DFT results

r²SCAN+rVV10 predicts that AgIn2SbTe2 in Cmc21, orthorhombic has an electron density of states mass of 0.086 m_e, an effective density of conduction states at 300 K of 6.3e+17 per cm³, a distance to the next conduction band of 0.35 eV, a hole mass of 0.62 m_e, a hole density of states mass of 1.7 m_e and an effective density of valence states at 300 K of 5.7e+19 per cm³.

r²SCAN+U predicts that Cu3Ni(OH)6Cl2 in R-3m, rhombohedral has an electron density of states mass of 13 m_e, an effective density of conduction states at 300 K of 1.2e+21 per cm³, a distance to the next conduction band of its spin of 0.17 eV, a hole mass of 9.3 m_e, a hole density of states mass of 9.0 m_e and an effective density of valence states at 300 K of 6.7e+20 per cm³.